Computed values

r2SCAN+rVV10 run on Cs2RhBr2F4 (I4/mmm) finished: Nv at 300 K = 9.8e+19 cm^-3, splitting between the top valence band and the next same-spin band = 0.00 eV, splitting between the highest spin-up and highest spin-down valence states = 0.17 eV
r2SCAN+U run on Rb₃Pb₂MnF₉ (P3̄m1, #164) finished: Nv at 300 K = 1.2e+20 cm^-3, splitting between the top valence band and the next same-spin band = 0.24 eV, splitting between the highest spin-up and highest spin-down valence states = 1.26 eV
r2SCAN+rVV10 run on cesium sodium gadolinium chloride (Fm3̄m, #225) finished: Nv at 300 K = 6.5e+20 cm^-3, splitting between the top valence band and the next same-spin band = 0.00 eV, splitting between the highest spin-up and highest spin-down valence states = 0.00 eV
r2SCAN run on Tl₂VSe₂F (P2₁/m, #11) finished: Nv at 300 K = 3.7e+19 cm^-3, splitting between the top valence band and the next same-spin band = 0.14 eV, splitting between the highest spin-up and highest spin-down valence states = 0.28 eV
r2SCAN+rVV10 run on ScPuCl₆ (C2/m, #12) finished: Nv at 300 K = 2.2e+21 cm^-3, splitting between the top valence band and the next same-spin band = 0.13 eV, splitting between the highest spin-up and highest spin-down valence states = 2.14 eV
r2SCAN+U+rVV10 run on Cs₂CdCrCl₆ (I4/mmm, #139) finished: Nv at 300 K = 2.5e+19 cm^-3, splitting between the top valence band and the next same-spin band = 1.18 eV, splitting between the highest spin-up and highest spin-down valence states = 2.24 eV
r2SCAN+U run on LiMnCr2F8 (Cmm2) finished: Nv at 300 K = 2.2e+21 cm^-3, splitting between the top valence band and the next same-spin band = 0.92 eV, splitting between the highest spin-up and highest spin-down valence states = 2.04 eV
r2SCAN+U run on Sr₆YMn(BO₃)₆ (P1̄, #2) finished: Nv at 300 K = 4e+20 cm^-3, splitting between the top valence band and the next same-spin band = 0.75 eV, splitting between the highest spin-up and highest spin-down valence states = 0.78 eV
r2SCAN run on BaNiNpS₃ (Cmcm, #63) finished: Nv at 300 K = 1.4e+20 cm^-3, splitting between the top valence band and the next same-spin band = 0.00 eV, splitting between the highest spin-up and highest spin-down valence states = 0.23 eV
r2SCAN+U+rVV10 run on CrCl₃·6H₂O (C2/c, #15) finished: Nv at 300 K = 8.1e+20 cm^-3, splitting between the top valence band and the next same-spin band = 0.00 eV, splitting between the highest spin-up and highest spin-down valence states = 0.56 eV
r2SCAN+rVV10 run on Cs₃NaU₃S₈ (R3̄m, #166) finished: Nv at 300 K = 6.1e+20 cm^-3, splitting between the top valence band and the next same-spin band = 0.00 eV, splitting between the highest spin-up and highest spin-down valence states = 1.48 eV
r2SCAN run on Pb₄GdSb₃O₁₃ (R3m, #160) finished: Nv at 300 K = 4.1e+20 cm^-3, splitting between the top valence band and the next same-spin band = 0.05 eV, splitting between the highest spin-up and highest spin-down valence states = 0.11 eV
r2SCAN+rVV10 run on K₂Ce₂MnSe₆ (C2/m, #12) finished: Nv at 300 K = 7.6e+20 cm^-3, splitting between the top valence band and the next same-spin band = 0.08 eV, splitting between the highest spin-up and highest spin-down valence states = 0.66 eV
r2SCAN run on AcMgPuO6 (P312) finished: Nv at 300 K = 8.2e+19 cm^-3, splitting between the top valence band and the next same-spin band = 0.44 eV, splitting between the highest spin-up and highest spin-down valence states = 0.00 eV
r2SCAN+rVV10 run on PtSc₇Br₁₂ (R3̄, #148) finished: Nv at 300 K = 1.9e+20 cm^-3, splitting between the top valence band and the next same-spin band = 0.24 eV, splitting between the highest spin-up and highest spin-down valence states = 0.32 eV
r2SCAN+U+rVV10 run on RbNiCrCl₆ (P312, #149) finished: Nv at 300 K = 9.8e+20 cm^-3, splitting between the top valence band and the next same-spin band = 0.00 eV, splitting between the highest spin-up and highest spin-down valence states = 0.02 eV
r2SCAN+rVV10 run on CrSeCl (P3m1, #156) finished: Nv at 300 K = 4.3e+20 cm^-3, splitting between the top valence band and the next same-spin band = 0.00 eV, splitting between the highest spin-up and highest spin-down valence states = 0.09 eV